Simulation summary

When Na5ErMo4O16 (I41/a) is calculated with DFT (r2SCAN) (remark: 4f levels left out), the gap slope with pressure is -0.4 meV/GPa, the computed gap slope with log volume is 0.02 eV, the computed least direct gap slope with log volume is 0.02 eV and the hydrostatic bulk modulus is 57.5 GPa.
When LiInSe$_2$ (lithium indium diselenide) (Pna2$_1$, #33) is calculated with r2SCAN+rVV10, the gap slope with pressure is 58.2 meV/GPa, the computed gap slope with log volume is -2.05 eV, the computed least direct gap slope with log volume is -2.05 eV and the hydrostatic bulk modulus is 35.2 GPa.
We ran DFT (r2SCAN) on Li$_3$Y(BO$_3$)$_2$ (P2$_1$/c, #14) and found that its gap slope with pressure is 63.9 meV/GPa, its computed gap slope with log volume is -5.57 eV, its computed least direct gap slope with log volume is -5.67 eV and its hydrostatic bulk modulus is 87.2 GPa.
We ran r2SCAN+U on BaZnVF$_7$ (P2$_1$/c, #14) and found that its gap slope with pressure is -2.7 meV/GPa, its computed gap slope with log volume is 0.18 eV, its computed least direct gap slope with log volume is 0.16 eV, its log moment slope with log volume is 0.01 and its hydrostatic bulk modulus is 65.9 GPa.
When AgPdIO$_6$ (P$\bar{3}$1c, #163) is calculated with DFT (r2SCAN), the gap slope with pressure is -53.1 meV/GPa, the computed gap slope with log volume is 3.88 eV, the computed least direct gap slope with log volume is 3.03 eV and the hydrostatic bulk modulus is 73.1 GPa.
When Hf$_3$GeO$_8$ (P$\bar{4}$3m, #215) is calculated with DFT (r2SCAN), the gap slope with pressure is 18.1 meV/GPa, the computed gap slope with log volume is -4.51 eV, the computed least direct gap slope with log volume is -4.68 eV and the hydrostatic bulk modulus is 249 GPa.
We ran DFT (r2SCAN) on NiCo$_3$Cr$_8$S$_{16}$ (R3m, #160) and found that its gap slope with pressure is -25.2 meV/GPa, its computed gap slope with log volume is 2.29 eV, its log moment slope with log volume is 0.53 and its hydrostatic bulk modulus is 91.0 GPa.
We ran r2SCAN+U on CoMnFeO$_4$ (P4$_1$22, #91) and found that its gap slope with pressure is -9.9 meV/GPa, its computed gap slope with log volume is 1.72 eV, its computed least direct gap slope with log volume is 1.32 eV, its log moment slope with log volume is 0.15 and its hydrostatic bulk modulus is 173 GPa.
We ran DFT (r2SCAN) on HgMn(SeCN)$_4$ (I$\bar{4}$, #82) and found that its gap slope with pressure is -183 meV/GPa, its computed gap slope with log volume is 1.23 eV, its computed least direct gap slope with log volume is 0.95 eV, its log moment slope with log volume is 0.01 and its hydrostatic bulk modulus is 6.7 GPa.
We ran r2SCAN+rVV10 on C$_2$H$_5$N$_4$O$_3$PZn (P2$_1$/c, #14) and found that its gap slope with pressure is -11.6 meV/GPa, its computed gap slope with log volume is 0.23 eV, its computed least direct gap slope with log volume is 0.05 eV and its hydrostatic bulk modulus is 19.7 GPa.
We ran r2SCAN+U on MoInZnO₄ (Imma) and found that its gap slope with pressure is 23.9 meV/GPa, its computed gap slope with log volume is -3.81 eV, its computed least direct gap slope with log volume is -4.05 eV, its log moment slope with log volume is 0.33 and its hydrostatic bulk modulus is 160 GPa.
When KNaTiO3 (C2/c) is calculated with DFT (r2SCAN), the gap slope with pressure is 24.7 meV/GPa, the computed gap slope with log volume is -1.57 eV, the computed least direct gap slope with log volume is -1.05 eV and the hydrostatic bulk modulus is 63.4 GPa.